crystal & space group & method & result \\
\hline
tetragonal rhodium tantalum germanide Rh$_{2}$TaGe & I4/mmm & DFT (r2SCAN) & reflectance at a wavelength of 450 nm 51 %; reflectance at a wavelength of 550 nm 53 %; reflectance at a wavelength of 633 nm 51 %; reflectance at a wavelength of 650 nm 51 % \\
monoclinic calcium actinium aluminum sulfide CaAcAlS$_{4}$ & P2$_{1}$/m & r2SCAN shifted to the HSE06 gap & long-wavelength refractive index 2.25; high-frequency dielectric constant 5.07; index of refraction at 589 nm 2.34; birefringence in the long-wavelength limit 0.078; birefringence Δn at 589 nm 0.085; reciprocal dispersive power 20 \\
triclinic C$_{22}$H$_{23}$ClN$_{2}$O$_{3}$ & P1 & r2SCAN+rVV10 & CBM effective mass 8.90 m_0 \\
Pt (111) coating on monoclinic tungsten trioxide-structured WO$_{3}$ ($\bar{1}$01) & - & r2SCAN+rVV10 & interlayer distance at the interface 2.01 angstrom \\